First-principles data

PdGe3P4 in I-42m, #121; SevenNet-l3i5 (machine-learned potential); bulk modulus: 79 GPa
Bi2MoO5Cl2 in P2/c, #13; r2SCAN+rVV10; bulk modulus: 41 GPa
ZrCrCo in Amm2, #38; r2SCAN meta-GGA; bulk modulus: 110 GPa
YGe2Si6O in R-3m; r2SCAN meta-GGA; bulk modulus: 96 GPa